First-principles data

MnNi3 in Cmmm; r2SCAN; formation energy -0.11 eV per atom
Mg₆Mo in No. 225; LDA; formation energy 0.26 eV per atom
AsGa₆P₃Sb₂ in No. 156; GAM; formation energy -0.21 eV per atom
Hg₅S₄Se in No. 139; PET-OMAD-S (machine-learned potential); formation energy -0.08 eV per atom
BaS₂Y₂ in No. 139; LDA; formation energy -1.57 eV per atom
Li4Pd3 in I4/mmm; LDA; formation energy -0.38 eV per atom
CrFe₂Se₄ in No. 2; r2SCAN; formation energy -0.48 eV per atom
erbium titanate in No. 227; r2SCAN; formation energy -3.68 eV per atom
Al₃ZnZr₂ in No. 194; r2SCAN; formation energy -0.57 eV per atom
Ag₂CaSr in No. 38; vdW-DF-cx (remark: doubtful: it includes the strain energy of another functional's geometry); formation energy -0.29 eV per atom
BCu₂Nb₂ in No. 6; r2SCAN; formation energy -0.29 eV per atom
Ti3Ni2B6 in Cmmm; r2SCAN; formation energy -0.69 eV per atom
V3CoRh2 in Cmmm; r2SCAN; formation energy -0.28 eV per atom
C₂HfSi in No. 25; SevenNet-0 (machine-learned potential) (remark: doubtful: it includes the strain energy of another functional's geometry); formation energy 0.54 eV per atom
AlOTi₂ in No. 194; WC (remark: doubtful: it includes the strain energy of another functional's geometry); formation energy -1.55 eV per atom
pyrochlore Ca₂O₇Os₂; r2SCAN; formation energy -2.01 eV per atom
YFe4P12 in Im-3; r2SCAN; formation energy -0.54 eV per atom
AlNbZr in No. 183, without spin polarization; r2SCAN; formation energy -0.36 eV per atom
Hf₄S₁₀Zr in No. 164; rev-vdW-DF2; formation energy -1.73 eV per atom
palladium selenite in No. 11; r2SCAN+rVV10; formation energy -0.70 eV per atom
TiVPd10 in C2/m; r2SCAN; formation energy -0.37 eV per atom
CsIr(SO4)2 in P-1; HSE06; formation energy -1.38 eV per atom
Mo₅TaTiV in No. 107; r2SCAN+SOC; formation energy -0.11 eV per atom
Ta2B in I4/mcm; r2SCAN; formation energy -0.59 eV per atom